According to r2SCAN + spin-orbit coupling, electron transport in orthorhombic Ag2SiO3 (space group P2_12_12_1) (remark: The undoped crystal's own electrons and holes change the coefficient by 10 μV/K or more up to 10¹⁸ per cm³ at 900 K, and the second set's often at heavier doping and lower temperature too. Those values hang on the gap, and on giving electrons and holes the same relaxation time. r2SCAN usually makes a gap too narrow. HSE06 gives these bands a gap of 2.00 eV) has a highest power factor over relaxation time (300 K) of 3.0 ×10¹⁰ W/(m K² s), a highest power factor over relaxation time (600 K) of 8.2 ×10¹⁰ W/(m K² s) and a highest power factor over relaxation time (900 K) of 15 ×10¹⁰ W/(m K² s).
At the r2SCAN shifted to the HSE06 gap level, monoclinic Np(PO4)Cl (space group C2/m) shows an onset of direct absorption at 1 per μm of 3.43 eV, a calculated onset above band gap of 0.04 eV, an onset of direct absorption at 10 per μm of 4.50 eV, a direct absorption at 589 nm of 0.00 per μm and an efficiency of an ideal solar cell 0.5 μm thick by direct absorption of 1.5 %.
At the r2SCAN meta-GGA level, monoclinic Mn4P3 (manganese phosphide) (space group C2/m) shows a formation energy of -0.55 eV/atom.
At the HSE06 hybrid DFT level, S vacancy in Ge3SeS2 (space group P21/m) (site 2e at 0.73 0.25 0.95) (remark: further charges may be stable) shows a transition level above valence band (+2/0) of 0.42 eV, a transition level below conduction band (+2/0) of 0.47 eV, a transition level above valence band (0/-2) of 0.61 eV and a transition level below conduction band (0/-2) of 0.29 eV.
According to r2SCAN meta-GGA, Ba5Zn2(BO3)4F2 (space group C2/c) has a r2SCAN gap without the coupling of 4.33 eV.
At the PET-OMat-S (machine-learned potential) level, rhombohedral KTlI2 (potassium thallium iodide) (space group R-3m) shows a volume of 46.0 Å³/atom.
According to r2SCAN meta-GGA, monoclinic Sr3TeO6 (space group P2_1/c) has an electron effective mass of 0.50 m_e.
According to r2SCAN meta-GGA, the (0001) surface of NaTi3N4 (space group R-3m) (another cut) has a surface energy of 1.64 J/m2.
At the HSE06 + spin-orbit coupling level, valence-band holes in rhombohedral Sc3InS6 (scandium indium sulfide) (space group R3) shows a Seebeck coefficient at 900 K (doping 1e+18 per cm³) of 728 μV/K, a Seebeck coefficient at 900 K (doping 1e+19 per cm³) of 530 μV/K, a Seebeck coefficient at 900 K (doping 1e+20 per cm³) of 338 μV/K and a Seebeck coefficient at 900 K (doping 1e+21 per cm³) of 169 μV/K.
At the r2SCAN+U level, triclinic Ba2CuIr3O12 (barium copper iridium oxide) (space group P-1) shows a plasma frequency of 1.49 eV, a rms Fermi velocity of 1.92 ×10⁵ m/s, a resistivity times mean free path of 47.0 ×10⁻¹⁶ Ω m², a lowest plasma frequency of 0.98 eV, a highest plasma frequency of 1.77 eV and a resistivity times mean free path along best axis of 33.7 ×10⁻¹⁶ Ω m².
At the r2SCAN meta-GGA level, monoclinic K2Na4Ge2O7 (space group P2_1) shows an electron effective mass of 0.44 m_e.
According to r2SCAN meta-GGA, Na2YTiS4 (space group P2/m) has a magnetisation of 0.070 T.
At the r2SCAN meta-GGA level, hexagonal Np2Sb (neptunium antimonide) (space group P6_3/mmc) shows a states at the Fermi level of 1.47 per eV per atom.
At the r2SCAN and r2SCAN+rVV10 level, cubic Au3TaTe4 (gold tantalum telluride) (space group P-43m) shows an electronic permittivity of 9.64, an ionic permittivity of 0.95, a refractive index of 3.10, a birefringence of 0.000, a reflectance below the gap of 0.263 and an electronic polarisability of 42.5 Å³ per formula unit.
At the r2SCAN meta-GGA level, cubic NbMnRuGa intermetallic (space group F-43m) shows a bulk modulus of 177 GPa.
According to r2SCAN meta-GGA, tetragonal Sc2MgTiN (scandium magnesium titanium nitride) (space group P4/mmm) has a field gradient Vzz (Sc) of -5.27 ×10²¹ V/m², a field gradient's asymmetry (Sc) of 0.32, a quadrupole coupling size (Sc) of 28.0 MHz, a highest NQR line (Sc) of 5.94 MHz, a field gradient Vzz (Mg) of -0.15 ×10²¹ V/m² and a field gradient's asymmetry (Mg) of 0.00.